Computed values

tetragonal Ba2InO3Cl (P4/nmm); r2SCAN; √⟨u_c²⟩ of Cl at 298 K: 0.119 Å; square root of the mean-square displacement (MSD) of Cl along an axis normal to c at 298 K: 0.108 Å
orthorhombic Fe2Co (Cmmm); r2SCAN; square root of the a-axis mean-square displacement of Fe at 298 K: 0.059 Å; rms displacement of Fe along the b axis at 298 K: 0.060 Å; √⟨u_c²⟩ of Fe at 298 K: 0.059 Å; square root of the a-axis mean-square displacement of Co at 298 K: 0.059 Å; rms displacement of Co along the b axis at 298 K: 0.060 Å; √⟨u_c²⟩ of Co at 298 K: 0.059 Å
rhombohedral Tb7MnI12 (R-3); r²SCAN+rVV10; √⟨u_c²⟩ of Tb at 298 K: 0.112 Å; square root of the mean-square displacement (MSD) of Tb along an axis normal to c at 298 K: 0.109 Å; √⟨u_c²⟩ of Mn at 298 K: 0.105 Å; square root of the mean-square displacement (MSD) of Mn along an axis normal to c at 298 K: 0.098 Å; √⟨u_c²⟩ of I at 298 K: 0.138 Å; square root of the mean-square displacement (MSD) of I along an axis normal to c at 298 K: 0.135 Å
orthorhombic GdScS3 (Pnma); r2SCAN; square root of the a-axis mean-square displacement of S at 298 K: 0.088 Å; rms displacement of S along the b axis at 298 K: 0.103 Å; √⟨u_c²⟩ of S at 298 K: 0.096 Å
tetragonal Sr4PbO5 (I4); r2SCAN; √⟨u_c²⟩ of Sr at 298 K: 0.088 Å; square root of the mean-square displacement (MSD) of Sr along an axis normal to c at 298 K: 0.084 Å; √⟨u_c²⟩ of Pb at 298 K: 0.077 Å; square root of the mean-square displacement (MSD) of Pb along an axis normal to c at 298 K: 0.125 Å; √⟨u_c²⟩ of O at 298 K: 0.095 Å; square root of the mean-square displacement (MSD) of O along an axis normal to c at 298 K: 0.101 Å
LaBO3 (Pnma); r2SCAN; square root of the a-axis mean-square displacement of O at 298 K: 0.101 Å; rms displacement of O along the b axis at 298 K: 0.085 Å; √⟨u_c²⟩ of O at 298 K: 0.087 Å
monoclinic Pb2HgO2I2 (C2/m); r²SCAN+rVV10; square root of the a-axis mean-square displacement of Pb at 298 K: 0.119 Å; rms displacement of Pb along the b axis at 298 K: 0.127 Å; square root of the a-axis mean-square displacement of Hg at 298 K: 0.098 Å; rms displacement of Hg along the b axis at 298 K: 0.125 Å